DFT results

| Compound | Space group | Case | Method | Remark | Surface semilocal electron affinity [eV] | Surface semilocal ionisation energy [eV] |
|---|---|---|---|---|---|---|
| wurtzite-stannite CdCu2S4Si | - | (0 1 0) facet | r²SCAN+rVV10 | - | 3.79 | 5.24 |
| monoclinic Cu2DyLuO4 | #10 | (0 0 1) facet | r²SCAN+rVV10 | 4f levels left out | 2.09 | 4.85 |
| orthorhombic Li2O6PbTe | #34 | (1 0 0) facet | r²SCAN+rVV10 | - | 6.10 | 8.17 |